compound  space group  method  result
trigonal WNiP$_{8}$  P$\bar{3}$1c  r2SCAN  volume of the conventional unit cell (20 atoms) 294.6 Å³
trigonal V$_{2}$Pt$_{3}$S$_{6}$Se$_{4}$  P3m1  rev-vdW-DF2  volume of the conventional unit cell (15 atoms) 288.9 Å³; volume per atom 19.26 Å³
CaSiN2  Pbca  SCAN  volume of the conventional unit cell 767.4 Å³; number of atoms in the cell 64
monoclinic Cu$_{2}$SiS$_{3}$  -  PET-MAD-S 1.6 (machine-learned potential)  volume of the conventional unit cell 418.5 Å³; number of atoms in the cell 24; volume per atom 17.44 Å³
Hf4O  Cmce  r2SCAN  volume of the conventional unit cell 364.8 Å³; number of formula units Z 4; volume per atom 18.24 Å³
WC-type NbN  -  LDA  volume of the conventional unit cell 20.76 Å³; number of formula units Z 1
tetragonal NbFe$_{3}$Ni$_{12}$  P4/mmm  r2SCAN  volume of the conventional unit cell 178.7 Å³; number of formula units Z 1
HfTi3Si4  Pmmm  PET-MAD-S 1.6 (machine-learned potential)  volume of the conventional unit cell (8 atoms) 121.8 Å³
orthorhombic Hf$_{4}$Nb$_{4}$MgIn  Cmmm  HSE06  volume of the conventional unit cell (20 atoms) 408.8 Å³
Cs2RbInF6  Fm-3m  r2SCAN  volume of the conventional unit cell (Z = 4) 847.5 Å³
orthorhombic Ru$_{3}$Rh  Pmm2  LDA  volume of the conventional unit cell 52.59 Å³; number of atoms in the cell 4
Sr2TbCu2GaO7  Ima2  r2SCAN+U  volume of the conventional unit cell (52 atoms) 675.5 Å³